Calculated properties

1. γ''-Ni3Nb: PBE conventional cell volume (8 atoms) 99.12 Å³